cubic AlP(100)/tetragonal ZnSiAs2(100) stack, fit 3
functional: HSE06
remark: not checked against measurements
valence offset (film less substrate): -0.94 eV
conduction offset (film less substrate): -0.37 eV

tetragonal CuAlSe2(101)/tetragonal ZnSiAs2(101) stack, fit 2
functional: HSE06
remark: this method missed its lab check
valence offset (film less substrate): -0.96 eV
conduction offset (film less substrate): -0.35 eV